Q: What does r2SCAN shifted to the HSE06 gap give for TlOsTaO6 (space group Cm, No. 8)?
A: The long-wavelength limit of the optical refractive index n∞ is 3.02, the electronic dielectric constant is 9.11, the index of refraction n for 589 nm light is 2.18, the optical anisotropy Δn in the long-wavelength limit is 0.866, the birefringence value (Δn) at λ = 589 nm is 0.623 and the absorption threshold for vertical transitions at α = 1 μm⁻¹ is 0.99 eV.

Q: What does r2SCAN+U shifted to the HSE06 gap give for RbCoFeF6 (space group P-1, No. 2)?
A: The long-wavelength limit of the optical refractive index n∞ is 1.51, the electronic dielectric constant is 2.27, the index of refraction n for 589 nm light is 1.53, the optical anisotropy Δn in the long-wavelength limit is 0.021, the birefringence value (Δn) at λ = 589 nm is 0.030 and the absorption threshold for vertical transitions at α = 1 μm⁻¹ is 2.73 eV.

Q: What does r2SCAN meta-GGA give for La2Zr2O7 (space group Cmc2_1, No. 36) (remark: signs depend on the cell's orientation)?
A: The SHG coefficient d33 is 1.14 pm/V, the SHG coefficient d31 is -1.05 pm/V and the SHG coefficient d32 is -0.24 pm/V.

Q: What does Tersoff (force field) give for 4H-Ge (space group P63/mmc) (+3.6% biaxial strain in the (11-20) plane)?
A: The wavenumber of the lowest-lying optical phonon at the Brillouin zone centre (negative if imaginary) is 73.63 cm-1.

Task: estimate the r2SCAN meta-GGA result for L21 Ni2HfGa.
Answer: Drude plasma energy 4.4 eV, rms Fermi velocity 0.39 ×10⁶ m/s, logarithmic average phonon frequency ω_log 8.7 meV, λ-weighted rms phonon frequency √⟨ω²⟩ 12 meV, Eliashberg function moment 2∫ω α²F(ω) dω 130 meV² and phonon energy at 50% of the integrated e-ph coupling strength λ 7.8 meV

Q: What does HSE06 hybrid DFT give for CuZnGaTe3 (space group Cm, No. 8)?
A: The total magnetic moment per atom is 0.0 Bohr magnetons per atom.

Q: What does r2SCAN meta-GGA give for Ho2Ti2O5S2 (space group I4/mmm, No. 139)?
A: The energy separation ΔE to the next valence band is 0.00 eV.

Q: What does HSE06 hybrid DFT give for Tl3Dy2SbTe6 (space group C2/m, No. 12) (remark: 4f levels left out)?
A: The calculated min. direct gap is 1.26 eV.

Task: estimate the r2SCAN meta-GGA result for the (10-10) surface of Sc3AgGa2 (space group P-3m1).
Answer: surface energy 1.4 J m⁻²

Q: What does DFT-LDA give for RaBi2O6 (space group P-31m, No. 162) (remark: doubtful: it includes the strain energy of another functional's geometry)?
A: The ΔHf is -1.7 eV atom⁻¹.

Q: What does r2SCAN+rVV10 give for amorphous Ti85La10Zr5 oxide (remark: a learned potential made the glass)?
A: The mass density (ρ) is 4.37 g/cc.

Task: estimate the r2SCAN meta-GGA result for La4Pt2Au3 (space group P-3m1).
Answer: ε2^inter(0.5 eV) 77, ε2^inter(0.75 eV) 52, ε2^inter(1 eV) 40, ε2^inter(1.25 eV) 28, ε2^inter(1.5 eV) 21 and ε2^inter(2 eV) 11

Task: estimate the r2SCAN+rVV10 result for SbAs3 (space group R-3m).
Answer: ε2^inter(0.5 eV) 42, ε2^inter(0.75 eV) 38, ε2^inter(1 eV) 32, ε2^inter(1.25 eV) 31, ε2^inter(1.5 eV) 30 and ε2^inter(2 eV) 24

Q: What does HSE06 hybrid DFT give for Cr on In's site in amorphous InGaZnO4 (remark: this method failed its lab check; a learned potential made the glass)?
A: The site-to-site standard deviation of the ε(+3/+2) transition level relative to the valence band maximum is 0.42 eV, the site-to-site standard deviation of the ε(+2/+1) transition level relative to the valence band maximum is 0.49 eV, the site-to-site standard deviation of the ε(+1/0) transition level relative to the valence band maximum is 0.69 eV and the site-to-site standard deviation of the ε(+3/+1) transition level relative to the valence band maximum is 0.30 eV.

Q: What does r2SCAN meta-GGA give for the (010) surface of Ca2HfO4 (space group Pbam) (ending in O over Ca)?
A: The vertical relaxation of surface oxygen (negative towards the centre of the slab) is -0.12 Å.

Q: What does r2SCAN with HSE06 band edges give for an antimony dopant on an aluminum site in α-Al2O3 (space group R-3c, No. 167) (under the most favorable growth conditions for the defect) (remark: further charges may be stable)?
A: The formation energy E_f of the defect with charge +2 for a Fermi level at the top of the valence band is -4.29 eV, the formation energy E_f of the defect with charge +1 for a Fermi level at the top of the valence band is 0.00 eV, the formation energy E_f of the defect with charge 0 for a Fermi level at the top of the valence band is 4.18 eV, the formation energy E_f of the defect with charge -1 for a Fermi level at the top of the valence band is 11.16 eV, the formation energy E_f of the defect with charge -2 for a Fermi level at the top of the valence band is 18.36 eV and the formation energy E_f of the defect with charge -3 for a Fermi level at the top of the valence band is 27.34 eV.

Q: What does r2SCAN+rVV10 give for K2USe3 (space group C2/m)?
A: The U 6d PDOS at EF (states/eV/U atom) is 0.046, the U 5f PDOS at EF (states/eV/U atom) is 0.78 and the Se 4p PDOS at EF (states/eV/Se atom) is 0.037.

Task: estimate the r2SCAN meta-GGA result for the (111) surface of CuZrF6 (space group P-1) (ending in F over 2 F, from the bulk band edges).
Answer: surface ionisation energy 7.3 eV

Task: estimate the HSE06 + spin-orbit coupling result for hole-type charge carriers in BPS4 (space group I222, No. 23).
Answer: maximum power factor divided by relaxation time at 300 K 14 ×10¹⁰ W/(m K² s), maximum power factor divided by relaxation time at 600 K 29 ×10¹⁰ W/(m K² s) and maximum power factor divided by relaxation time at 900 K 40 ×10¹⁰ W/(m K² s)

Q: What does r2SCAN meta-GGA give for ordered Cd0.6Hg0.4S (space group Imm2, No. 44)?
A: The hole effective mass (harmonic mean over directions) is 0.244 m_0, the Voigt–Reuss–Hill shear modulus is 16.03 GPa, the Young's modulus (Voigt–Reuss–Hill average) is 44.15 GPa, the Poisson's ratio (Hill) is 0.377 and the polycrystalline longitudinal sound velocity is 3.745 km/s.

Q: What does DFT (PBEsol) give for In2GaTe3(100) (space group C2/m, No. 12) (12.8 Å slab)?
A: The density of states within about 0.2 eV of the Fermi energy is 0.393 states/eV per atom.

Task: estimate the r2SCAN and PBEsol+U result for AgCrSe2 (space group R3m, No. 160).
Answer: maximum e33 over all directions 0.24 C/m2, largest longitudinal piezoelectric charge coefficient 2.8 pC/N, max. shear d coefficient 5.2 pC/N, magnitude of the hydrostatic piezoelectric coefficient dh 0.6 pC/N, maximum longitudinal piezoelectric voltage coefficient 16.9 mV m/N and highest thickness coupling coefficient k_t² 0.3 %

Q: What does HSE06, as a correction to r2SCAN+rVV10 give for TiGeO4(010) (space group Cmmm, No. 65)?
A: The E_vac − E_VBM (HSE06) is 8.62 eV and the EA (HSE06, most stable surface) is 5.72 eV.

Q: What does r2SCAN meta-GGA give for ordered In0.5Ga0.5P (space group P-4m2, No. 115)?
A: The shear modulus is 43 GPa and the modulus of elasticity in tension is 109 GPa.